N2OTiZn2 [Cmc2_1] / r²SCAN shifted to the HSE06 gap / refractive index at long wavelengths: 2.34 / electronic permittivity: 5.45 / refractive index at 589 nm: 2.43 / birefringence at long wavelengths: 0.256 / birefringence at 589 nm: 0.300 / Abbe number: 19
CH4LiO3P [P2_1/c], conduction-band electrons / r²SCAN+SOC / Seebeck coefficient at 900 K (doping 1e+18 per cm³): -574 μV/K / Seebeck coefficient at 900 K (doping 1e+19 per cm³): -376 μV/K / Seebeck coefficient at 900 K (doping 1e+20 per cm³): -188 μV/K